{"compound": "BaGeOF₄", "space_group": "Pbcm", "system": "V_Ba", "method": "r2SCAN with HSE06 band edges", "zero-phonon line for electron capture in charge state -1 [eV]": 3.93, "reorganization energy for electron capture by the q = -1 defect [eV]": 1.65, "average phonon energy for electron capture in charge state -1 [meV]": 53, "lower bound on the Huang–Rhys factor S for electron capture in charge state -1": 31.1, "classical nonradiative multiphonon (NMP) barrier for electron capture in charge state -1 [eV]": 0.79, "PL band maximum ħω_max for radiative capture of a CBM electron in charge state -1 [eV]": 2.28}
{"compound": "monolayer PtO₂ stacked on monolayer PbFI", "method": "HSE06 with r2SCAN's spin-orbit shift", "calculated band gap E_g of PbFI [eV]": 2.77, "calculated band gap E_g of PtO₂ [eV]": 3.43}
{"compound": "Ti₅Si", "space_group": "R32", "method": "r²SCAN", "unscreened intraband plasma energy [eV]": 2.63, "smallest principal value of unscreened ħω_p [eV]": 2.24, "lowest plasmon energy [eV]": 17.50, "solar absorptance α_s (opaque) [%]": 41, "visible transmittance T_vis at a film thickness of 10 nm [%]": 16, "width of the hyperbolic frequency range [eV]": 0.00}
{"compound": "ZrNbFe4", "space_group": "F-43m", "method": "r²SCAN", "unscreened intraband plasma energy [eV]": 3.59, "lowest plasmon energy [eV]": 9.64, "plasmonic quality factor −ε_1/ε_2 at 633 nm": 0.03, "solar absorptance α_s (opaque) [%]": 40, "visible transmittance T_vis at a film thickness of 10 nm [%]": 16, "average interband ε₂ between 800 and 2500 nm": 37}
{"compound": "Pt₂NbGe", "space_group": "Pmma", "method": "r²SCAN", "worst-axis resistivity scaling figure of merit ρ_0 × λ [×10⁻¹⁶ Ω m²]": 18.3}
{"compound": "Hf₃Mn₂Ga", "space_group": "P4/mmm", "method": "r²SCAN", "shear modulus of elasticity [GPa]": 73.6, "Young's modulus [GPa]": 190, "Poisson's coefficient ν": 0.29, "crystal density [g/cm³]": 12, "modulus of hydrostatic compression [GPa]": 151, "universal elastic anisotropy (A_U)": 0.08}
{"compound": "Ba₃Au₂Zn₄", "space_group": "C2/m", "method": "r²SCAN", "average Bader volume of Ba [Å^3]": 28.7, "average Bader volume of Au [Å^3]": 33.6, "average Bader volume of Zn [Å^3]": 24.6}
{"compound": "CuZr₄Se₄S₄(100) slab", "space_group": "F4̄3m", "method": "RPBE", "energy of adsorption of CO (GGA-RPBE) [eV]": -0.42}
{"compound": "Pm-3m Ti3AlC(100) on P-62m CaAgAs(10-10)", "method": "r2SCAN+rVV10", "remark": "this method failed a lab check: work of separation", "work of interfacial separation [J m⁻²]": 2.42}
{"compound": "Tc₅Co₆Al", "space_group": "Cmmm", "method": "r²SCAN", "largest atom-resolved magnetic moment [μ_B]": 1.87, "magnetization [T]": 1.21, "spin polarization ratio at the Fermi energy (absolute value) [%]": 20, "min(E_non-FM) − E_FM [meV per magnetic atom]": 19}
{"compound": "MgAg₂SnSe₄", "space_group": "P4̄2m", "method": "GGA-PBEsol", "mean atomic volume [Å^3/atom]": 26.7}
{"compound": "Lu₂SbO₂", "space_group": "I4/mmm", "method": "GGA-PBEsol", "electronic DOS in a window of about ±0.2 eV centered on the Fermi energy [states/eV per atom]": 0.119, "polarization-averaged intraband plasma energy [eV]": 4.889, "ab-plane unscreened plasma frequency [eV]": 5.981, "intraband plasma energy for polarisation parallel to the c axis [eV]": 0.385, "direction-averaged ρλ [10⁻¹⁶ Ω m²]": 23.98, "ab-plane ρ × λ [10⁻¹⁶ Ω m²]": 16.02}
{"compound": "C₂H₆Hg", "space_group": "P2₁/c", "method": "r2SCAN+D3(BJ)", "calculated minimum direct energy gap [eV]": 4.514}
{"compound": "MnZrTe4", "space_group": "P2/m", "method": "r2SCAN+rVV10", "mean net atomic charge of Mn from Bader analysis [e]": 0.89, "mean net atomic charge of Zr from Bader analysis [e]": 1.75, "mean net atomic charge of Te from Bader analysis [e]": -0.66}
{"compound": "La₂CoAgN", "space_group": "P4/mmm", "method": "r²SCAN", "Co–N nearest-neighbor distance [Å]": 1.84, "La–N nearest-neighbor distance [Å]": 2.65, "La–Ag nearest-neighbor distance [Å]": 3.23}
{"compound": "HfPTe", "space_group": "Immm", "method": "r²SCAN", "mean atomic volume [Å^3/atom]": 22.7}